Q: What does r²SCAN give for Ga5P2AsBi2 (C2)?
A: The computed band-gap energy is 0.26 eV.

Task: estimate the HSE result for Cs2Rb3KH6 (No. 12).
Answer: computed band-gap energy 3.59 eV

Task: estimate the PBEsol+DMFT result for Fe2Co5Ni (I4/mmm) (-3% uniaxial strain along [001]).
Answer: computed band-gap energy 0.00 eV

Task: estimate the HLE16 result for Al4PAs2Sb (No. 160).
Answer: computed band-gap energy 1.12 eV